compound, symmetry, theory, result
Ba2Pd4GaSn, Pmm2, r2SCAN meta-GGA, unit-cell volume (Z = 1) 198.4 Å³; volume per atom 24.80 Å³
Sc2GaSn3, Amm2, r2SCAN meta-GGA, cell volume V 266.5 Å³; number of atoms in the cell 12; volume per atom 22.21 Å³
Hf3ZrMo4Si4, Pm, SevenNet-l3i5 (machine-learned potential), volume of the conventional unit cell 201.0 Å³; number of atoms in the cell 12
SiGeC3, Cm, rev-vdW-DF2, volume of the unit cell (20 atoms) 211.4 Å³
Ag2In5, C2/m, GGA-PBEsol, unit cell volume 310.5 Å³; number of atoms in the cell 14
Ni4Pd3In3, P2/m, HISS, unit cell volume (10 atoms) 157.0 Å³
Ba2CaIn2Bi4, C2/m, r2SCAN+rVV10, cell volume 625.3 Å³; number of atoms in the cell 18
RuMo2SiN2, P4mm, TM, cell volume (Z = 1) 68.06 Å³
C2H6Cl2SO, P21, r2SCAN+D3(BJ), cell volume (Z = 2) 305.0 Å³; volume per atom 12.71 Å³
SnCuO2, P4mm, PBE+D3(BJ), unit cell volume 61.31 Å³; number of formula units Z 1; volume per atom 15.33 Å³
rocksalt CdO, -, rev-vdW-DF2, conventional cell volume (8 atoms) 106.7 Å³
ScCu5, F-43m, HSE06 hybrid DFT, cell volume (Z = 4) 329.4 Å³; volume per atom 13.73 Å³
SnSiO4, Pmmm, r2SCAN meta-GGA, unit-cell volume 121.0 Å³; number of formula units Z 2; volume per atom 10.08 Å³
Al5N2As2Sb, R3m, PET-OMAD-S (machine-learned potential), unit-cell volume (hexagonal axes) 544.8 Å³; number of atoms in the cell 30
Sc2GeS5, Pmmn, r2SCAN+rVV10, unit cell volume (Z = 2) 342.9 Å³
Na2TaNbS6, R3, PET-OMat-S (machine-learned potential), "unit cell volume (hexagonal axes, 30 atoms) 665.1 Å³"
SrMgGa2, Pnma, r2SCAN meta-GGA, volume of the unit cell 399.4 Å³; number of atoms in the cell 16; volume per atom 24.96 Å³
Ta2WSiC4, P3m1, DFT-LDA, conventional cell volume 100.4 Å³; number of atoms in the cell 8
Cu2Mn3O8, C2/m, r2SCAN meta-GGA, unit cell volume (Z = 2) 259.5 Å³
Ti2Mg5, R-3m, r2SCAN meta-GGA, "cell volume V (hexagonal axes, 21 atoms) 431.9 Å³"
BaCu2O4, I41/a, AM05, conventional cell volume (28 atoms) 371.6 Å³
GaAlTe3, R32, DFT-LDA, "unit-cell volume (hexagonal axes, Z = 6) 782.6 Å³"
GeCSi6, Cm, GFN1-xTB (tight binding), cell volume (Z = 2) 307.7 Å³; volume per atom 19.23 Å³
ordered Sc0.75Al0.25N, Pm-3m, rMS-RPBEl, volume of the conventional unit cell 88.22 Å³; number of atoms in the cell 8